Simulation summary

HSE06+D3(BJ) predicts that VReSe4 [Cm] (at 6 GPa) has a mean atomic volume of 17.2 Å^3/atom.

DFT-r2SCAN gives Sc₃Cu₂In [P4/mmm, tetragonal] a mean atomic volume of 18.8 Å^3/atom.

DFT-HSE06 gives Zn4Si [I-42m] a mean atomic volume of 17.7 Å^3/atom.

DFT-r2SCAN predicts that SmTb(PO4)2 [I-4m2] has a mean atomic volume of 12.4 Å^3/atom.